{"formula": "NaAuZn", "sg": "Pnma", "xc": "r2SCAN+rVV10", "density ρ [g/cc]": 8.07, "energy relative to competing phases [meV/atom]": 20, "cohesive energy Ec [eV atom⁻¹]": 2.47, "electronic density of states at the Fermi level N(EF) [per eV per atom]": 0.28}
{"formula": "InAlSiO4", "sg": "P63", "xc": "r2SCAN+rVV10", "density ρ [g/cc]": 3.74, "energy relative to competing phases [meV/atom]": 105, "cohesive energy Ec [eV atom⁻¹]": 5.88}